Simulation summary

* hexagonal AlC2Hf4N in P63mc, point defect V_N⁰: r2SCAN meta-GGA change of the net moment by a vacancy 0.00 μB